{"compound": "GaZn3Ir4", "space_group": "Im-3m, #229", "system": "(110) face", "method": "r2SCAN meta-GGA", "adsorption energy of H by r2SCAN [eV]": -0.72, "adsorption energy of OH by r2SCAN [eV]": 0.09, "adsorption energy of H less that of OH by r2SCAN [eV]": -0.81}
{"compound": "NiThGe2", "space_group": "Cmcm, #63", "system": "(131) face", "method": "r2SCAN meta-GGA", "adsorption energy of H by r2SCAN [eV]": -0.137, "adsorption energy of CO by r2SCAN [eV]": -1.55, "adsorption energy of H less that of CO by r2SCAN [eV]": 1.41}